Calculated properties

PbIr2Ce2 (space group P4/mbm, #127) by r2SCAN → bare Drude plasma energy 2.89 eV, smallest principal value of unscreened ħω_p 2.70 eV, energy of the lowest plasmon mode 11.17 eV, plasmonic figure of merit −ε′/ε″ at 633 nm 0.07, solar absorptance of an opaque sample 39 %, luminous transmittance T_lum for a 10 nm thin film 16 %
Nb2Ca2O7 (space group C2/m, #12) by PET-OMAD-S (machine-learned potential) → lowest Γ-point phonon frequency excluding acoustic modes (imaginary reported as negative) 82.39 1/cm, lattice thermal conductivity (κ_xx + κ_yy + κ_zz)/3 at 300 K 4.425 W/(m·K), average lattice thermal conductivity of the isotopically pure crystal at 300 K 4.432 W/(m·K)
Y8CN3 (0001) surface (space group R-3m, #166) by the study of adsorption in BEEF-vdW (on RPBE's structures) → standard deviation of the oxygen adsorption energy over the BEEF-vdW ensemble 0.49 eV
HfZrO4 (space group Pc), W on Hf's site next to Y on Hf's site, an ordered alloy by HSE06 → metastable (-3/-2) thermodynamic transition level above the valence band edge 5.17 eV, metastable (-3/-2) thermodynamic transition level below the conduction band edge 0.42 eV
Pt5Ag (space group P4/mmm), +0.8% biaxial strain in the (100) plane by HSE06 → calculated E_g 0.0 eV
NiPdFe3Mn3 (space group Cmcm, #63) by PBEsol → volume per atom 12 A^3/atom
Pd2BaP2 (space group P4/mmm, #123) by r2SCAN → Ba 5p orbital occupancy per atom 6.0, band center ε_5p − E_F of occupied Ba states -13.60 eV, Pd 4d orbital occupancy per atom 9.3, band center ε_4d − E_F of occupied Pd states -3.06 eV, P 3p orbital occupancy per atom 3.9, band center ε_3p − E_F of occupied P states -3.65 eV
MoWB2O8 (space group P-4), 1 + 1 superlattice by HSE06 → maximum atom-resolved spin moment 1.591 μ_B